Simulation summary

Within RPBE, chalcopyrite-type zinc tin antimonide (110) (remark: on (110), C next to Sn, O to Sb and Zn) is found to have an ETS for CO2 dissociation in RPBE of 1.82 eV.